Calculated properties

Task: estimate the r2SCAN+rVV10 shifted to the HSE06 gap result for tetragonal Fr<sub>2</sub>SeI<sub>4</sub> (I4/mmm, tetragonal).
Answer: refractive index at 589 nm (across c) 2.56 and refractive index at 589 nm (along c) 1.76

Task: estimate the r2SCAN+U+rVV10 shifted to the HSE06 gap result for Fe3(SO4)2(OH)5·2H2O (P1).
Answer: refractive index at 589 nm (at 31° from b) 1.78, refractive index at 589 nm (at 43° from c) 1.80 and refractive index at 589 nm (at 57° from a) 1.85

Task: estimate the r2SCAN+rVV10 shifted to the HSE06 gap result for rhombohedral PbMg<sub>3</sub>Br<sub>8</sub> (R-3m, rhombohedral).
Answer: refractive index at 589 nm (across c) 2.02 and refractive index at 589 nm (along c) 1.95

Q: What does r2SCAN+rVV10 shifted to the HSE06 gap give for CsTbSnI6 (P312)?
A: The refractive index at 589 nm (across c) is 2.23 and the refractive index at 589 nm (along c) is 2.13.